Calculated properties

According to r2SCAN+rVV10, Tl2ZnGeTe4 (space group I-42m, no. 121) has a unit cell volume (16 atoms) of 486.9 Å³. According to r2SCAN meta-GGA, Pt2Mo-type MoNi2 has a unit cell volume (Z = 2) of 72.08 Å³. At the PET-MAD-S 1.6+D3(BJ) (machine-learned potential) level, CuAu-ordered Ga0.5Al0.5N (space group P-4m2, no. 115) shows a unit cell volume of 43.22 Å³, a number of atoms in the cell of 4 and a volume per atom of 10.81 Å³. According to r2SCAN meta-GGA, Ba8PdTe5O24 (space group R3m, no. 160) has a unit cell volume (hexagonal axes) of 1811 Å³, a number of formula units Z of 3 and a volume per atom of 15.89 Å³. At the r2SCAN meta-GGA level, LaSn3Si3 (space group R-3, no. 148) shows a unit cell volume (hexagonal axes, 84 atoms) of 2053 Å³. At the PET-OMAD-S (machine-learned potential) level, LiF (space group Fm-3m, no. 225) shows a unit cell volume (8 atoms) of 64.12 Å³. According to Stillinger-Weber (force field), Zn3CdHgSeTe4 (space group Pm, no. 6) has a unit cell volume of 583.3 Å³ and a number of formula units Z of 2. According to DFT (PBEsol), Pb3ZnSe2Te2 (space group R-3m) has a unit cell volume (hexagonal axes) of 670.7 Å³ and a number of formula units Z of 3. At the r2SCAN+D3(BJ) level, C3H5F5NNb (space group Pna21, no. 33) shows a unit cell volume of 767.3 Å³ and a number of formula units Z of 4. According to PET-OMAD-S (machine-learned potential), HfTiN (space group Pmn21, no. 31) has a unit cell volume (Z = 2) of 80.97 Å³. At the HSE06 hybrid DFT level, Mg2Cd2HgSeTe4 (space group Cm, no. 8) shows a unit cell volume of 666.7 Å³ and a number of formula units Z of 2. According to PET-MAD-S 1.6 (machine-learned potential), Sr2ZrSnO6 (space group I4/m, no. 87) has a unit cell volume (Z = 2) of 272.0 Å³ and a volume per atom of 13.60 Å³.